At the r2SCAN level, a dilute Sb solute in Ru2Si in Pnma (remark: it replaces Si; with a chemical potential of -1.32 eV for the replaced atom) shows a solution energy relative to the elemental solute of 0.69 eV.
At the r2SCAN+rVV10 level, manganese dissolved at low concentration in Pt2Te3 in R-3m (remark: it replaces Pt; with a chemical potential of -0.31 eV for the replaced atom) shows a solution energy relative to the elemental solute of -0.07 eV.
At the r2SCAN level, a dilute Se solute in L12 MnNi3 in Pm-3m (remark: it replaces Mn; with a chemical potential of -0.81 eV for the replaced atom) shows a solution energy relative to the elemental solute of 0.25 eV.
According to r2SCAN, a dilute In solute in orthorhombic PtSi in Pnma (remark: it replaces Si; with a chemical potential of -0.44 eV for the replaced atom) has a solution energy relative to the elemental solute of -0.23 eV.
According to r2SCAN, iridium dissolved at low concentration in Heusler Co2MnSi in Fm-3m (remark: it replaces Co; with a chemical potential of -0.57 eV for the replaced atom) has a solution energy relative to the elemental solute of -0.72 eV.
At the r2SCAN level, rhodium dissolved at low concentration in Pd8Te in I4/mmm (remark: it replaces Te; with a chemical potential of -1.25 eV for the replaced atom) shows a solution energy relative to the elemental solute of 0.27 eV.
According to r2SCAN, scandium dissolved at low concentration in CrB-type GeY in Cmcm (remark: it replaces Y; with a chemical potential of -1.74 eV for the replaced atom) has a solution energy relative to the elemental solute of -1.38 eV.
At the r2SCAN level, calcium dissolved at low concentration in Cr3NPd in P-4m2 (remark: it replaces Cr; with a chemical potential of 0.0 eV for the replaced atom) shows a solution energy relative to the elemental solute of 0.31 eV.